## Er₆Mn₂₃ in Fm-3m, cubic
r2SCAN results
remark: 4f moments left out
relative change in magnetic moment per unit volumetric strain, (dM/M)/(dV/V): 0.64
bulk modulus under hydrostatic loading: 70.0 GPa

## CaFeRhC₂ in I-4m2, tetragonal
r2SCAN results
relative change in magnetic moment per unit volumetric strain, (dM/M)/(dV/V): 3.07
bulk modulus under hydrostatic loading: 104 GPa

## PdPt4Au in P4/mmm
r2SCAN results
relative change in magnetic moment per unit volumetric strain, (dM/M)/(dV/V): 10.2
bulk modulus under hydrostatic loading: 227 GPa

## Ta₂MnFeIr₂Zn₂ in P-4m2, tetragonal
r2SCAN results
relative change in magnetic moment per unit volumetric strain, (dM/M)/(dV/V): 1.20
bulk modulus under hydrostatic loading: 197 GPa

## Ba₂CuO₂Se in P4/mmm, tetragonal
r2SCAN results
relative change in magnetic moment per unit volumetric strain, (dM/M)/(dV/V): -0.81
bulk modulus under hydrostatic loading: 67.0 GPa

## Co₂NiGa in Cmcm, orthorhombic
r2SCAN results
relative change in magnetic moment per unit volumetric strain, (dM/M)/(dV/V): 0.68
bulk modulus under hydrostatic loading: 187 GPa

## Ti₄Mn₃Ru in P4/mmm, tetragonal
r2SCAN results
relative change in magnetic moment per unit volumetric strain, (dM/M)/(dV/V): 4.44
bulk modulus under hydrostatic loading: 120 GPa

## WCo₂Ru in P4/mmm, tetragonal
r2SCAN results
relative change in magnetic moment per unit volumetric strain, (dM/M)/(dV/V): 5.19
bulk modulus under hydrostatic loading: 243 GPa

## Ni₃IrGa₄ in I4/mmm, tetragonal
r2SCAN results
relative change in magnetic moment per unit volumetric strain, (dM/M)/(dV/V): 10.5
bulk modulus under hydrostatic loading: 186 GPa

## orthorhombic dicobalt silicide
r2SCAN results
relative change in magnetic moment per unit volumetric strain, (dM/M)/(dV/V): 1.49
bulk modulus under hydrostatic loading: 232 GPa

## Nb₄Cr₃Ru in Pmmm, orthorhombic
r2SCAN results
relative change in magnetic moment per unit volumetric strain, (dM/M)/(dV/V): 4.99
bulk modulus under hydrostatic loading: 204 GPa

## NiPd6Ag in P4/mmm
r2SCAN results
relative change in magnetic moment per unit volumetric strain, (dM/M)/(dV/V): 1.09
bulk modulus under hydrostatic loading: 170 GPa

## FeCo₆Ni in Amm2, orthorhombic
r2SCAN results
relative change in magnetic moment per unit volumetric strain, (dM/M)/(dV/V): 0.59
bulk modulus under hydrostatic loading: 198 GPa

## Ba₅Sb₂P in C2/c, monoclinic
r²SCAN+rVV10 results
relative change in magnetic moment per unit volumetric strain, (dM/M)/(dV/V): 0.01
bulk modulus under hydrostatic loading: 26.8 GPa

## Fe₆Si in R-3m, rhombohedral
r2SCAN results
relative change in magnetic moment per unit volumetric strain, (dM/M)/(dV/V): 0.81
bulk modulus under hydrostatic loading: 168 GPa

## CuMn₂(PO₄)₃ in P-1, triclinic
r²SCAN+U results
relative change in magnetic moment per unit volumetric strain, (dM/M)/(dV/V): 0.11
bulk modulus under hydrostatic loading: 76.6 GPa

## VCo2Zn in Fm-3m
r2SCAN results
relative change in magnetic moment per unit volumetric strain, (dM/M)/(dV/V): 1.74
bulk modulus under hydrostatic loading: 186 GPa

## CrMn₃N in Pmn2₁, orthorhombic
r2SCAN results
relative change in magnetic moment per unit volumetric strain, (dM/M)/(dV/V): 0.94
bulk modulus under hydrostatic loading: 89.3 GPa

## IrO2 in Pa-3
r2SCAN results
relative change in magnetic moment per unit volumetric strain, (dM/M)/(dV/V): 3.32
bulk modulus under hydrostatic loading: 319 GPa

## Ti3Co2Cu in P4/mmm
r2SCAN results
relative change in magnetic moment per unit volumetric strain, (dM/M)/(dV/V): 1.92
bulk modulus under hydrostatic loading: 150 GPa

## chromium diarsenide in C2/m, monoclinic
r2SCAN results
relative change in magnetic moment per unit volumetric strain, (dM/M)/(dV/V): 2.75
bulk modulus under hydrostatic loading: 56.6 GPa

## Sm-type thulium
r2SCAN results
remark: 4f moments left out
relative change in magnetic moment per unit volumetric strain, (dM/M)/(dV/V): 0.49
bulk modulus under hydrostatic loading: 45.3 GPa
measured: Tm (hcp, P63/mmc): bulk modulus = 44.5 GPa (300 K)

## ScMnGe in P4/nmm, tetragonal
r2SCAN results
relative change in magnetic moment per unit volumetric strain, (dM/M)/(dV/V): 0.84
bulk modulus under hydrostatic loading: 88.3 GPa

## Mn2Co2IrPdAl2 in P-4m2
r2SCAN results
relative change in magnetic moment per unit volumetric strain, (dM/M)/(dV/V): 0.58
bulk modulus under hydrostatic loading: 180 GPa

## Ba₄Mg₃Ga₂ in C2/m, monoclinic
r2SCAN results
relative change in magnetic moment per unit volumetric strain, (dM/M)/(dV/V): 2.11
bulk modulus under hydrostatic loading: 16.0 GPa

## Zr₈FeIr₃ in C222, orthorhombic
r2SCAN results
relative change in magnetic moment per unit volumetric strain, (dM/M)/(dV/V): 3.42

## Ti₃VTe₆ in R-3, rhombohedral
r²SCAN+rVV10 results
relative change in magnetic moment per unit volumetric strain, (dM/M)/(dV/V): 1.66
bulk modulus under hydrostatic loading: 45.6 GPa

## Ba4GaGe3 in Pmm2
r2SCAN results
relative change in magnetic moment per unit volumetric strain, (dM/M)/(dV/V): -0.42
bulk modulus under hydrostatic loading: 30.1 GPa

## VCoRuPt in Pmmm, orthorhombic
r2SCAN results
relative change in magnetic moment per unit volumetric strain, (dM/M)/(dV/V): 3.09
bulk modulus under hydrostatic loading: 216 GPa

## Fe2CuAl2 in R-3m
r2SCAN results
relative change in magnetic moment per unit volumetric strain, (dM/M)/(dV/V): 0.75
bulk modulus under hydrostatic loading: 144 GPa

## RhV4S8 in P-1
r2SCAN results
relative change in magnetic moment per unit volumetric strain, (dM/M)/(dV/V): 0.81
bulk modulus under hydrostatic loading: 72.3 GPa

## Sc₆CoTe₂ in P-62m, hexagonal
r2SCAN results
relative change in magnetic moment per unit volumetric strain, (dM/M)/(dV/V): 2.29
bulk modulus under hydrostatic loading: 73.1 GPa